First-principles data

* KCa₂Ta₃O₁₀ (P4/mmm): r2SCAN shifted to the HSE06 gap ordinary refractive index at 589 nm 1.95, refractive index along the c axis at 589 nm 2.00
* C₈H₂₄N₇Ta (C2/m): r2SCAN+rVV10 shifted to the HSE06 gap n_b(589 nm) 1.77, real part of the refractive index at 589 nm with the electric field 16° off the a axis 1.82, RI at 589 nm (36° from the c axis) 1.97